Simulation summary

According to DD-RSH-CAM, interstitial Y in rhombohedral YOF (R-3m) has a spectral width of the emission at room temperature (h⁺ capture, initial q = +2) of 0.68 eV.
According to r2SCAN+rVV10 with HSE06 band edges, Se vacancy in SrCaSe2 (P4/nmm) (site 2c at 0.25 0.25 0.38) (remark: further charges may be stable) has a luminescence band width at room temperature for capture of an electron by the defect with charge +2 of 0.40 eV.